First-principles data

r2SCAN+rVV10 predicts that Ag2Cs2PuSe4 in C2/m, No. 12 has a cell volume per atom of 29 Å³ per atom.
r²SCAN gives AgGe2H6K in Pm, No. 6 a conduction-band effective mass of 0.74 m0.
HSE gives Co_Ni at the NiGe(101)/Ge(111) interface (1.79×10¹⁴ cm⁻²) (remark: a coarse k-mesh; an idealized interface; the same calculation in r2SCAN failed its lab check) an electron barrier change due to interface doping, Φ_Bn(doped) − Φ_Bn(clean) of 0.03 eV.
r2SCAN+rVV10 with HSE06 band edges predicts that the SrTiO3(110)/LiZnN(110) heterointerface has a barrier height for holes going from SrTiO3 to LiZnN of -2.10 eV and a barrier height for electrons going from LiZnN to SrTiO3 of -0.663 eV.
r2SCAN + spin-orbit coupling gives AcCsF6Mg in Imma, No. 74 a valence-band spin splitting of 0.00 meV, a VB spin-splitting coefficient α of 0.00 eV Å, an energy separation of the spin-split conduction bands of 0.00 meV and a spin-splitting parameter α of the conduction band of 0.00 eV Å.
r2SCAN+rVV10 gives PdCu3(110) on Ca2SiO4(010) a shortest distance across the interface of 1.92 Å and an interface dipole of 1.90 eV.
HSE predicts that C2V2Zr in Immm, No. 71 has a calculated band gap of 0.0 eV.
HSE predicts that CaTa2O3(PO4)2 in C2/c has a calculated band gap of 5.0 eV.